Th$_{3}$Be$_{2}$Si$_{2}$C (space group R$\bar{3}$m); DFT-r2SCAN; volume of the unit cell (hexagonal axes, Z = 3): 459.4 Å³; volume per atom: 19.14 Å³
NbRhGe (space group P-6m2); DFT-r2SCAN; volume of the unit cell (Z = 1): 45.81 Å³
Sc$_{5}$Ge$_{4}$ (space group Pnma); DFT-PBEsol; volume of the unit cell: 688.0 Å³; number of atoms in the cell: 36; volume per atom: 19.11 Å³
TiNH (space group F-43m); DFT-r2SCAN; volume of the unit cell: 100.9 Å³; number of atoms in the cell: 12; volume per atom: 8.412 Å³
CaZrP$_{2}$ (space group R$\bar{3}$m); DFT-r2SCAN; volume of the unit cell (hexagonal axes): 255.6 Å³; number of formula units Z: 3
CaZn$_{2}$P$_{2}$ (space group P$\bar{3}$m1); DFT-PBEsol; volume of the unit cell: 92.68 Å³; number of atoms in the cell: 5
TaVO$_{5}$ (space group Pm); DFT-PBEsol; volume of the unit cell: 86.35 Å³; number of formula units Z: 1
BaTe$_{2}$S (space group P$\bar{4}$2$_{1}$m); DFT-PBE; volume of the unit cell: 274.5 Å³; number of atoms in the cell: 8
IrRhPt$_{2}$O$_{8}$ (space group Immm); DFT-PBE; volume of the unit cell: 265.1 Å³; number of formula units Z: 2
ordered ZnS$_{0.4}$Se$_{0.4}$Te$_{0.2}$ (space group R3m); DFT-PBEsol; volume of the unit cell (hexagonal axes, 30 atoms): 665.2 Å³
Mg6AuAg (space group I4/mmm); DFT-HSE06; volume of the unit cell (Z = 2): 322.1 Å³; volume per atom: 20.13 Å³
MgNi$_{9}$Ge$_{2}$ (space group P4/mmm); DFT-r2SCAN; volume of the unit cell (Z = 1): 135.1 Å³
HgS (space group Cmc21); PET-OMAD-S (machine-learned potential); volume of the unit cell: 202.5 Å³; number of atoms in the cell: 8; volume per atom: 25.32 Å³
WTe (space group P6$_{3}$/m); r2SCAN+rVV10; volume of the unit cell (Z = 6): 327.2 Å³
GaB$_{3}$N$_{2}$As$_{2}$ (space group Pmm2); DFT (LDA); volume of the unit cell: 105.8 Å³; number of atoms in the cell: 8; volume per atom: 13.23 Å³
Ni$_{2}$Cu$_{3}$Co$_{3}$ (space group P$\bar{6}$m2); DFT-PBE; volume of the unit cell: 98.15 Å³; number of atoms in the cell: 8